DFT results

According to r2SCAN+U, the (1 1 0) surface plane of NbGaI₈ (C2/m) has an E_surf of 0.04 J/m2.